With r²SCAN+rVV10 with HSE06 band edges, we obtain for ZnPS3 on MoO3 (remark: unreliable, as it has next to no gap; this method failed a lab check: barrier for holes) an Ev(bottom layer) - Ev(top layer) of -2.49 eV.

Calculations on 1L-WSSe/1L-WTeSe with r²SCAN+rVV10 with HSE06 band edges (remark: this method failed a lab check: barrier for holes) yield an Ev(bottom layer) - Ev(top layer) of -0.157 eV.

Calculations on 1L-Mo₀.₂₅W₀.₇₅Se₂/1L-PtSe₂ with r²SCAN+rVV10 with HSE06 band edges (remark: this method failed a lab check: barrier for holes) yield an Ev(bottom layer) - Ev(top layer) of -0.472 eV.

With r²SCAN+rVV10 with HSE06 band edges, we obtain for 1L-MoSe₂/1L-Mo₀.₂₅W₀.₇₅S₂ (remark: this method failed a lab check: barrier for holes) an Ev(bottom layer) - Ev(top layer) of -0.338 eV.

With r²SCAN+rVV10 with HSE06 band edges, we obtain for 1L-ZrNBr/1L-HfS₂ (remark: this method failed a lab check: barrier for holes) an Ev(bottom layer) - Ev(top layer) of 0.102 eV.